First-principles data

Q: What does r2SCAN meta-GGA give for HfRh6Ga5 (#65)?
A: The per-atom electron population of the occupied Ga(4p) states is 2.1 and the band center ε_4p − EF of occupied Ga states is -4.55 eV.

Q: What does r2SCAN+rVV10 give for Ba2IrGa (#160)?
A: The optical reflectivity R at 450 nm is 46 %, the optical reflectivity R at 550 nm is 46 %, the optical reflectivity R at 633 nm is 44 % and the optical reflectivity R at 650 nm is 45 %.

Task: estimate the r2SCAN meta-GGA result for the 193Ir Mössbauer effect in WRuIr6 (#123).
Answer: average isomer shift relative to Ir metal 0.41 mm/s

Q: What does r2SCAN+U shifted to the HSE06 gap give for NiCoFeO4 (#74)?
A: The theoretical onset–gap separation (E_onset − E_gap) is 0.16 eV, the energy at which direct absorption first reaches 10 per micrometre is 3.27 eV, the optical absorption coefficient for vertical transitions at a wavelength of 589 nm is 0.00 per μm and the ideal solar cell efficiency for a 0.5 μm thick absorber with direct absorption only is 8.9 %.

Q: What does r2SCAN+U give for MnTi3Sb2(PO4)6 (#1)?
A: The site-resolved magnetic moment (Mn) is 4.12 Bohr magnetons.

Q: What does r2SCAN+rVV10 shifted to the HSE06 gap give for Na4SrSi2Te6 (#5)?
A: The theoretical onset–gap separation (E_onset − E_gap) is 0.35 eV, the energy at which direct absorption first reaches 10 per micrometre is 3.26 eV, the optical absorption coefficient for vertical transitions at a wavelength of 589 nm is 0.00 per μm and the ideal solar cell efficiency for a 0.5 μm thick absorber with direct absorption only is 4.7 %.

Task: estimate the r2SCAN+rVV10 with HSE06 band edges result for rhombohedral RbTmO2 (10-14) grown on orthorhombic InGaN2 (010) [wurtzite (10-10)] (remark: 4f levels left out).
Answer: valence band offset Ev(RbTmO2) − Ev(InGaN2) -1.48 eV and conduction band offset Ec(RbTmO2) − Ec(InGaN2) 2.05 eV

Task: estimate the r2SCAN+rVV10 result for C36H20Fe4O12P2S2 (#2).
Answer: EFG Vzz (P) 3.98 ×10²¹ V/m², EFG asymmetry parameter η at the P site 0.13, EFG Vzz (S) 18.0 ×10²¹ V/m², EFG asymmetry parameter η at the S site 0.38, S NQCC (absolute value) 30.3 MHz and highest-frequency S NQR line 15.5 MHz

Q: What does r2SCAN with HSE06 band edges give for Ta on Zn's site in ZnTa2O6 (P42/mnm)?
A: The unpaired electron count at charge +3 is 0.00, the unpaired electron count at charge +2 is 1 and the unpaired electron count at charge -1 is 0.00.

Task: estimate the r2SCAN meta-GGA result for the V4SiSb2(100) surface (#140) (terminated by a half-occupied layer of Sb, with V, a half-occupied layer of Sb and V beneath).
Answer: work function Φ 4.85 eV

Task: estimate the mTASK result for La2PbSnO6 (R-3).
Answer: theoretical bandgap energy 3.86 eV

Q: What does r2SCAN meta-GGA give for Cs4(O2)6Cl (#204)?
A: The EFG asymmetry parameter η at the O site is 0.81, the O NQCC (absolute value) is 11.3 MHz and the highest-frequency O NQR line is 3.09 MHz.